Simulation summary

| Crystal | Space group | Functional | Result |
|---|---|---|---|
| orthorhombic N2SeTi2 | Cmc2_1 | DFT (PBEsol) | cell volume 364.1 Å³; number of formula units Z 4; volume per atom 18.20 Å³ |
| orthorhombic Ca4N3Pd | Amm2 | r2SCAN+rVV10 | unit cell volume 310.9 Å³; number of formula units Z 2 |
| orthorhombic BInIr2 | Cmcm | DFT (PBEsol) | volume of the unit cell (Z = 4) 217.8 Å³ |
| rhombohedral In4Rh3 | R-3m | DFT (PBEsol) | cell volume V (hexagonal axes, 21 atoms) 378.4 Å³; volume per atom 18.02 Å³ |
| rhombohedral CNaOP | R3m | vdW-DF-C09 | unit-cell volume (hexagonal axes) 232.8 Å³; number of atoms in the cell 12 |
| tetragonal AgCa8Zn3 | P422 | PET-OMat-S (machine-learned potential) | unit cell volume 373.7 Å³; number of formula units Z 1 |
| monoclinic Se6Sn2Te | C2/m | rev-vdW-DF2 | cell volume (Z = 2) 484.7 Å³ |
| tetragonal Hf2Ni2Sn | P4_2/mnm | SevenNet-l3i5 (machine-learned potential) | unit-cell volume 338.0 Å³; number of atoms in the cell 20 |
| ScZn3InO6 | R3m | r2SCAN+D3(BJ)-ATM | volume of the unit cell (hexagonal axes) 409.2 Å³; number of atoms in the cell 33 |
| HfGeO4 | P-4m2 | PET-OMat-S (machine-learned potential) | conventional cell volume 65.28 Å³; number of atoms in the cell 6 |
| tetragonal germanium(IV) oxide | I4_1/amd | DFT-LDA | unit cell volume (12 atoms) 123.6 Å³ |
| monoclinic Mo2SSe2Te | Pm | r2SCAN+D3(BJ) | unit cell volume 251.9 Å³; number of formula units Z 2; volume per atom 20.99 Å³ |